{"compound": "monoclinic TlBiTeI2", "space_group": "No. 11", "method": "rev-vdW-DF2", "total spin moment [μB per formula unit]": 0.00}